Q: What does r²SCAN + spin-orbit coupling give for C17H16O3 in P21?
A: The electronic band gap at the r2SCAN+SOC level is 2.37 eV.

Task: estimate the r²SCAN + spin-orbit coupling result for AgSe in P-1.
Answer: electronic band gap at the r2SCAN+SOC level 0.13 eV

Q: What does r²SCAN + spin-orbit coupling give for C8H24InPSi2 in P-1?
A: The electronic band gap at the r2SCAN+SOC level is 4.35 eV.

Q: What does r²SCAN + spin-orbit coupling give for Rb2SiOSe2 in C2/m?
A: The electronic band gap at the r2SCAN+SOC level is 3.27 eV.

Task: estimate the r²SCAN + spin-orbit coupling result for Ba2BeH6 in P-3m1.
Answer: electronic band gap at the r2SCAN+SOC level 2.56 eV

Q: What does r²SCAN + spin-orbit coupling give for RbNaTeF6 in P312?
A: The electronic band gap at the r2SCAN+SOC level is 4.27 eV.